According to r2SCAN+rVV10, PtS2 in R-3m has a m_n* parallel to the (001) plane of 0.44 m0 and a conduction-band effective mass along c of 0.49 m0.
According to r2SCAN+rVV10, C8H8Br2 in P21/c has an electron effective mass at 17° from [10−1] of 0.44 m0, a b-axis electron effective mass of 0.89 m0 and an electron effective mass at 6° from [101] of 13 m0.
According to r2SCAN, Cs2K3IrO6 in C2/m has a b-axis electron effective mass of 12 m0, a m_e* at 12° from c of 13 m0 and an effective mass of conduction electrons along a direction inclined 12° to the reciprocal lattice vector a* of 40 m0.
At the r2SCAN+U level, CuMn2(AsO4)2 in P-1 shows an electron effective mass at 11° from [110] of 2.5 m0 and an electron effective mass at 16° from [1−10] of 9.4 m0.